Calculated properties

r²SCAN+rVV10 predicts that K<sub>5</sub>CuO<sub>2</sub>Te (P4/mmm, No. 123) (remark: doubtful: it includes the strain energy of another functional's geometry) has an enthalpy of formation of -1.3 eV per atom.
r2SCAN meta-GGA gives Sc<sub>2</sub>NiIr<sub>3</sub> (R-3m, No. 166) an enthalpy of formation of -0.8 eV per atom.
r²SCAN+rVV10 predicts that Cu<sub>2</sub>RuS<sub>3</sub> (Pca2<sub>1</sub>, No. 29) has an enthalpy of formation of -0.3 eV per atom.
r²SCAN+U gives FeAlF5 (Immm) an enthalpy of formation of -3.3 eV per atom.
r2SCAN meta-GGA predicts that AuAsOS (P21) has an enthalpy of formation of -0.5 eV per atom.
r²SCAN+U predicts that Ba<sub>3</sub>Hf<sub>2</sub>MoO<sub>9</sub> (C2/m, No. 12) has an enthalpy of formation of -3.4 eV per atom.
r2SCAN meta-GGA predicts that Au<sub>4</sub>InAl (P2<sub>1</sub>/m, No. 11) has an enthalpy of formation of -0.2 eV per atom.
SOGGA gives Ti4In2CO (P-3m1) an enthalpy of formation of -1.1 eV per atom.
r²SCAN+U+rVV10 predicts that KMgCoCl<sub>6</sub> (P312, No. 149) has an enthalpy of formation of -1.5 eV per atom.
r2SCAN meta-GGA predicts that Ag<sub>2</sub>TeO<sub>4</sub> (Fd-3m, No. 227) has an enthalpy of formation of -0.6 eV per atom.
r²SCAN+rVV10 predicts that La3AgGeSe7 (P6_3) has an enthalpy of formation of -1.6 eV per atom.
r2SCAN meta-GGA predicts that Ca<sub>8</sub>Pt<sub>2</sub>Bi (C2/m, No. 12) has an enthalpy of formation of -0.6 eV per atom.
Experiment gives TiS2 (hexagonal, P-3m1) a formation enthalpy of -407.1 kJ/mol (298 K). r2SCAN meta-GGA gives spinel TiS<sub>2</sub> an enthalpy of formation of -1.5 eV per atom.
r²SCAN+SOC gives Hf<sub>4</sub>C<sub>2</sub>GeZn (P-6m2, No. 187) an enthalpy of formation of -0.8 eV per atom.
r2SCAN meta-GGA predicts that TaFeRh6 (P4/mmm) has an enthalpy of formation of -0.4 eV per atom.
SCAN gives Sb<sub>5</sub>O<sub>7</sub>I (P2<sub>1</sub>/c, No. 14) an enthalpy of formation of -1.2 eV per atom.
r2SCAN meta-GGA predicts that Li<sub>2</sub>MgTi<sub>9</sub>O<sub>20</sub> (Pm, No. 6) has an enthalpy of formation of -3.2 eV per atom.
r2SCAN meta-GGA gives Nb<sub>4</sub>CoP (P4/mcc, No. 124) an enthalpy of formation of -0.5 eV per atom.
r2SCAN meta-GGA gives Ca3(BH4)3(BO3) (Cmc21) an enthalpy of formation of -1.1 eV per atom.
r2SCAN meta-GGA predicts that Pd<sub>2</sub>B (P-3m1, No. 164) has an enthalpy of formation of -0.2 eV per atom.
r²SCAN+rVV10 gives Cu<sub>2</sub>PS<sub>5</sub> (P1, No. 1) an enthalpy of formation of -0.2 eV per atom.
r2SCAN meta-GGA gives RbAlF<sub>4</sub> (P4/mmm, No. 123) an enthalpy of formation of -3.6 eV per atom.
LAK gives BSi<sub>2</sub>Bi (I-42d, No. 122) (remark: doubtful: it includes the strain energy of another functional's geometry) an enthalpy of formation of 0.4 eV per atom.
r2SCAN meta-GGA predicts that CoNi<sub>3</sub>Ag<sub>4</sub> (R3m, No. 160) has an enthalpy of formation of 0.3 eV per atom.
r²SCAN+rVV10 predicts that Ba<sub>3</sub>AsN (P6<sub>3</sub>/mmc, No. 194) has an enthalpy of formation of -1.1 eV per atom.
TPSS gives Hf<sub>2</sub>Ir<sub>2</sub>Co<sub>2</sub>ZnIn (P-4m2, No. 115) an enthalpy of formation of -0.5 eV per atom.
r²SCAN+SOC gives SrAg<sub>2</sub>InGe (Imm2, No. 44) (remark: doubtful: it includes the strain energy of another functional's geometry) an enthalpy of formation of -0.4 eV per atom.
HSE06 hybrid DFT gives WZn7 (Fm-3m) an enthalpy of formation of 0.1 eV per atom.
r2SCAN meta-GGA predicts that FeNi<sub>5</sub>Pt<sub>2</sub> (Pbam, No. 55) has an enthalpy of formation of -0.2 eV per atom.
r2SCAN meta-GGA gives Ac<sub>3</sub>PaP<sub>2</sub>N<sub>8</sub> (P-3m1, No. 164) an enthalpy of formation of -1.5 eV per atom.
r2SCAN meta-GGA predicts that Ba<sub>3</sub>Lu<sub>4</sub>O<sub>9</sub> (R32, No. 155) has an enthalpy of formation of -3.5 eV per atom.
r²SCAN+rVV10 predicts that V<sub>4</sub>FeGe<sub>3</sub> (I4/mcm, No. 140) has an enthalpy of formation of -0.4 eV per atom.